GGA-PBEsol predicts that PbTi3O7 (P21/m) (-3% uniaxial strain along [010]) has a computed band gap of 2.0 eV.
HSE06+D3(BJ) predicts that AlGa2Se3 (P-1) has a computed band gap of 1.8 eV.
BEEF-vdW predicts that Hf4TiZn5 (P4/mmm) has a computed band gap of 0.0 eV.
GGA-PBEsol predicts that tetragonal PbZr$_{3}$ (I4/mmm, #139) has a computed band gap of 0.0 eV. When PbZr3 (A15, Pm-3n) is measured, the band gap is 0 eV (a metal, no gap).
HSE06 predicts that monoclinic K$_{4}$ThS$_{4}$ (C2/m, #12) has a computed band gap of 3.0 eV.
PBE0+SOC predicts that tetragonal In$_{3}$GaAl$_{2}$Sb$_{6}$ (P-4m2, #115) has a computed band gap of 1.3 eV.
G0W0 with spin-orbit coupling predicts that In3Al5O12 (Ia-3d) has a computed band gap of 5.0 eV.
HSE06 gives tetragonal K$_{2}$CaP$_{4}$O$_{12}$ (I-4, #82) a computed band gap of 7.7 eV.
HSE06 gives monoclinic Na$_{2}$ThGeSe$_{4}$ (P2/m, #10) a computed band gap of 1.9 eV.
HSE06+D3 predicts that tetragonal AgIn$_{2}$SbTe$_{2}$ (I-4m2, #119) has a computed band gap of 0.6 eV.
r²SCAN predicts that orthorhombic SrNi$_{2}$Zn$_{2}$ (Fmmm, #69) has a computed band gap of 0.0 eV.
HSE06 predicts that monoclinic Ca$_{2}$ZrSnN$_{4}$ (P2/m, #10) (at 2 GPa) has a computed band gap of 2.2 eV.
HSE06 gives VRhTe (F-43m) (remark: doubtful) a computed band gap of 0.5 eV.
r²SCAN+U predicts that monoclinic Sr$_{7}$Mn$_{4}$O$_{15}$ (P2$_{1}$/c, #14) has a computed band gap of 2.7 eV.
r²SCAN predicts that rhombohedral Y$_{3}$Cu$_{2}$Ga$_{7}$ (R-3m, #166) has a computed band gap of 0.0 eV.
HSE06 gives C14H8N6O4Pb (P21212) a computed band gap of 3.0 eV.